a largely disordered Zr3Ni gate on Al2O3 was studied in r2SCAN with HSE06 band edges (remark: a learned potential made the glass; doubtful), where its φBp equals 4.888 eV.